Computed values

Crystal & Space group & System & Functional & Remark & Result \\
\hline
Sr$_{2}$ZnN$_{2}$ & I4/mmm & N self-interstitial & r2SCAN with HSE06 band edges & - & unpaired electrons (charge 0) 1; unpaired electrons (charge -1) 0.00 \\
zinc gallium sulfide & P$\bar{4}$2m & S-on-Ga antisite defect & r2SCAN with HSE06 band edges & - & unpaired electrons (charge +3) 0.00; unpaired electrons (charge +2) 1; unpaired electrons (charge 0) 1; unpaired electrons (charge -1) 0.00; unpaired electrons (charge -3) 0.00 \\
ferroelectric LiNbO3 & R3c & interstitial O & r2SCAN with HSE06 band edges & further charges may be stable & unpaired electrons (charge +2) 0.00; unpaired electrons (charge +1) 1; unpaired electrons (charge 0) 0.00; unpaired electrons (charge -2) 0.00 \\
barium molybdate(VI) & P2$_{1}$/m & Co substitutional on Mo & r2SCAN with HSE06 band edges & - & unpaired electrons (charge +1) 2; unpaired electrons (charge -2) 5; unpaired electrons (charge -3) 4; unpaired electrons (charge -4) 3 \\